First-principles data

Y3PdIn5 [P-62m, #189], -1.5% axial strain in the [1-100] direction / PBEsol+DMFT / largest lasting moment of a d shell in the paramagnet 0.012 μB / largest instantaneous moment of a d shell 0.736 μB / mass enhancement of the quasiparticles 1.002
Ti2TaGe6 [C222, #21] / DFT (r2SCAN) / interband ε2 (0.5 eV) 41 / interband ε2 (0.75 eV) 33 / interband ε2 (1 eV) 31 / interband ε2 (1.25 eV) 26 / interband ε2 (1.5 eV) 29 / interband ε2 (2 eV) 28
KNa2Sb [Fm-3m] / hybrid DFT (HSE06) / computed least direct gap 1.50 eV / computed band gap with spin-orbit coupling 1.31 eV / computed least direct gap with spin-orbit coupling 1.31 eV [measured: band gap = 1.0 eV (cubic, AlCu2Mn type, p-type)]
Rh5Pt3 [Cmmm, #65] / DFT (r2SCAN) / states at the Fermi level 1.50 per eV per atom
NaInSn2Br6 [P1] / r2SCAN+rVV10 / electrons per atom (filled shells, In 5s) 2.0 / band centre from the valence band top (filled shells, In 5s) -2.14 eV / electrons per atom (filled shells, In 5p) 0.8 / electrons per atom (filled shells, Sn 5s) 1.9 / band centre from the valence band top (filled shells, Sn 5s) -4.93 eV / electrons per atom (filled shells, Sn 5p) 1.5
LuIn3 [Pm-3m, #221] / DFT (r2SCAN) / absorption of a small sphere in water (400 to 700 nm) 12 μm²/μm³ / absorption of a small sphere in water (700 to 1350 nm) 3.3 μm²/μm³
Rb3SiO3(NH2) [P-1, #2] / hybrid DFT (HSE06) / computed band gap 4.87 eV
Mg6AuSn [P4/mmm, #123] / DFT (r2SCAN) / resistivity times mean free path along worst axis 12.5 ×10⁻¹⁶ Ω m²
Al5Sb3As2 [Cm, #8] / DFT (r2SCAN) / mean distance from the Sb site to its 4 nearest neighbours 2.650 Å
Sc6Ir2O [P21/c] / r2SCAN, with independent particles / film's extinction coefficient k at 193 nm 1.99 / film's refractive index n at 193 nm 1.40 / thickness for an optical density of 3 at 193 nm 55 nm
Ba2CaP2 [Ibam, #72] / the RPA on formation and cohesion (on r2SCAN's orbitals) / formation energy by the RPA -1.22 eV per atom / cohesive energy by the RPA 3.59 eV per atom
GeSe2(110) [Ibam, #72], Se-terminated, with Se and 2 Ge beneath, from the bulk band edges / hybrid DFT (HSE06) / surface ionization energy 6.31 eV
R-3m Ba3P2O8(0001) on R-3m Sr3P2O8(0001) / r2SCAN+rVV10 with HSE06 band edges / valence offset (film less substrate) 0.106 eV / conduction offset (film less substrate) -0.370 eV
Hf4C3Sb [P6_3/mmc, #194] / DFT (r2SCAN) / volume 14.8 Å³/atom
wurtz-kesterite Ag2ZnSiS4 / derived from AMSET without the carriers' screening of phonons (r2SCAN's bands fitted to HSE06's, with spin-orbit coupling), and from the phonons' Boltzmann equation (r2SCAN) / peak figure of merit with holes at 600 K for the lattice scaled from 300 K 0.475
FeNi2Te4 [C2/m], at 5 GPa / DFT (r2SCAN) / lowest optical phonon at the zone centre (negative if imaginary) 60.67 cm⁻¹
LaZnGa3 [I4mm], Li substituting for Ga (5-fold site), 1 in 15 / TM / density of states within about 0.4 eV of the Fermi level 0.297 states/eV per atom
Sr2CrPt4Ge3 [P-4m2, #115] / DFT (r2SCAN) / quadrupole coupling size (Cr) 2.04 MHz / highest NQR line (Cr) 1.02 MHz
Ga2GeS [I-42d, #122] / ensemble Monte Carlo (on r2SCAN's valleys corrected by HSE06) / fall of the electrons' velocity between the field of its maximum and twice that field 27 % / maximum drift velocity of electrons 1.88 10⁷ cm/s / field at which electrons reach 90% of their maximum velocity 7.1 kV/cm / electron mobility along the field by Monte Carlo 3400 cm²/(V s) / field at the electrons' peak velocity 9.9 kV/cm / mean energy of electrons at 100 kV/cm 0.653 eV
ScHf5 [Cm, #8] / DFT (r2SCAN) / mean Bader basin volume (Sc) 13.2 Å³ / mean Bader basin volume (Hf) 24.4 Å³
NiRuGaAl [Pmmm] / DFT (r2SCAN) / nearest neighbours (Ni–Ga) 2.54 Å / nearest neighbours (Ru–Al) 2.54 Å
BaGeTeO6 [P-6c2], Al on Ge's site / DD-RSH-CAM (remark: further charges may be stable) / transition level above valence band (0/-1) 2.71 eV / transition level below conduction band (0/-1) 4.26 eV
Pb4S3Se [Pmmm], Te substituting for Se, 1 in 4 / rVV10 / substitution energy 0.68 eV
Cr3N2(10-10) [R-3c, #167], Cr3N2-terminated, with Cr3N2 beneath / DFT (r2SCAN) / tensile surface stress averaged over directions 0.1 N/m